Calculated properties

| Compound | Space group | Case | Theory | Remark | Result |
|---|---|---|---|---|---|
| monoclinic K3GeSe3 | C2/m, #12 | evaluated at temperature T = 300 K | r2SCAN+rVV10 | - | lattice thermal conductivity 0.58 W/(m K); isotopically pure lattice thermal conductivity 0.59 W/(m K); lattice thermal conductivity in 100 nm grains 0.53 W/(m K); lattice thermal diffusivity 0.45 mm²/s; isochoric heat capacity 1.29 MJ/(m³ K); heat capacity weighted anharmonic linewidth percent of frequency 5.1 |
| C14H8CdN4O4 | P21/c | - | r2SCAN+rVV10 | - | field gradient Vzz (Cd) -8.93 ×10²¹ V/m²; field gradient's asymmetry (Cd) 0.93 |
| orthorhombic BiTaO4 | - | evaluated at temperature T = 600 K | r2SCAN | - | frequency below which heat is carried (50%) 64 cm-1; frequency below which heat is carried (90%) 339 cm-1 |
| monoclinic ordered GeS0.5Te0.5 | Cm, #8 | +0.5% equibiaxial strain in (001) | PBEsol | - | lowest optical phonon at the zone centre (negative if imaginary) 57.75 cm⁻¹; mean lattice thermal conductivity at 300 K 1.457 W/(m K); mean lattice thermal conductivity at 300 K with a single isotope of each element 1.467 W/(m K) |
| rhombohedral Cd2P2Se6 | R-3, #148 | - | r2SCAN+rVV10 | - | volume 25 Å³/atom |
| MgCd3O4 | P-43m | Cd vacancy | r2SCAN with HSE06 band edges | - | unpaired electrons (charge +3) 1; unpaired electrons (charge +2) 2; unpaired electrons (charge +1) 1; unpaired electrons (charge 0) 0.00; unpaired electrons (charge -1) 1; unpaired electrons (charge -2) 0.00 |
| triclinic Ba7Sr16CaFe16N32 | P1, #1 | - | r2SCAN | - | bulk modulus 64 GPa |
| trigonal RbLiTcBr6 | P-31c, #163 | - | r2SCAN+rVV10 | - | mean spins with what they induce (Tc) 3 μB |
| B19 WIr(110) slab | - | 8.2 Å slab | HSE06 | - | work function 4.5 eV |
| monoclinic LaBr2Cl | P2_1/m, #11 | - | r2SCAN+rVV10 | - | bulk modulus 35 GPa |
| trigonal MgHfN2 | P3m1, #156 | (11-20) in-plane biaxial strain of -1.5%, no out-of-plane cell relaxation | HSE06+BSE | - | binding energy of the lowest direct exciton 0.454 eV; energy of the lowest bright exciton 3.920 eV; refractive index at 589 nm with excitons 2.731 |
| MgFe3Pd12 | P4/mmm | - | r2SCAN + SOC | - | magnetic anisotropy constant -0.16 MJ/m³; magnetic anisotropy energy -0.076 meV per magnetic atom; spin magnetisation 0.67 T |
| cubic Hf2Ir | Fd-3m, #227 | - | r2SCAN | - | states at Fermi level with spin-orbit coupling 0.89 per eV per atom; cohesive energy with spin-orbit coupling 6.93 eV/atom |
| BaMgS2 | Pnma | (001) surface, 20.7 Å film | r2SCAN+rVV10 | - | surface ionization energy 5.9 eV |
| monoclinic Hf2RhGa3 | Cm, #8 | - | r2SCAN | - | mean interband ε2 from 800 to 2500 nm 38 |
| trigonal CsNaTiBr6 | P312, #149 | - | r2SCAN+rVV10 | - | energy above hull 83 meV/atom; cohesive energy 3.32 eV/atom; density 3.34 g/cm³ |
| trigonal Zr6CN2 | P-31m, #162 | - | r2SCAN | - | absorption of a small sphere in water (400 to 700 nm) 16 μm²/μm³; absorption of a small sphere in water (700 to 1350 nm) 6.3 μm²/μm³ |
| Cd2SeS | I-42d | holes | HSE06 + SOC | - | highest power factor over relaxation time (300 K) 9.3 ×10¹⁰ W/(m K² s); highest power factor over relaxation time (600 K) 32 ×10¹⁰ W/(m K² s); highest power factor over relaxation time (900 K) 59 ×10¹⁰ W/(m K² s) |
| B2 CoFe | Pm-3m | -2% biaxial strain in the (111) plane | r2SCAN | - | lowest optical phonon at the zone centre (negative if imaginary) 276.6 cm⁻¹ |
| Al0.3125Ga0.6875As0.4375Sb0.5625/GaAs1−xSbx (x = 0.125) interface on GaAs0.875Sb0.125(001) | - | - | HSE06 + SOC | - | electron barrier from the first layer into the second -0.441 eV; hole barrier from the first layer into the second 0.363 eV; calculated first layer's gap 1.072 eV; calculated second layer's gap 0.993 eV |
| tetragonal CsLiHgTe2 | I-4m2, #119 | Ag incorporated on the Hg sublattice (AgHg), in the growth limit that most favours this defect | r2SCAN+rVV10 with HSE06 band edges | further charges may be stable | formation energy with Fermi level at valence band top (charge +1) 0.62 eV; formation energy with Fermi level at valence band top (charge 0) 0.46 eV; formation energy with Fermi level at valence band top (charge -1) 0.72 eV |
| pyrite-type MgO2 | - | -3% equibiaxial strain in (001) | LAK | - | energy relative to the unstrained cell 19.09 meV/atom; mean in-plane stress, positive in tension -10.67 GPa |
| rhombohedral TlDyTe2 | R-3m, #166 | - | r2SCAN | - | lattice thermal conductivity along a at 300 K by the Boltzmann equation in r2SCAN 1.05 W/(m K); lattice thermal conductivity along b at 300 K by the Boltzmann equation in r2SCAN 1.05 W/(m K); lattice thermal conductivity along c at 300 K by the Boltzmann equation in r2SCAN 0.79 W/(m K); free path beyond which half of the heat is carried at 300 K by the Boltzmann equation in r2SCAN 11.8 nm; mean lattice thermal conductivity with one isotope of each element at 300 K by the Boltzmann equation in r2SCAN 0.97 W/(m K); share of the heat-carrying phonons' scattering that is by four-phonon collisions at 300 K by the Boltzmann equation in r2SCAN 21.0 % |
| monoclinic MnPdO4(100) slab | C2/m, #12 | outermost layer 2 O, subsurface MnPd | r2SCAN+U+rVV10 | - | surface energy 0.2 J/m2 |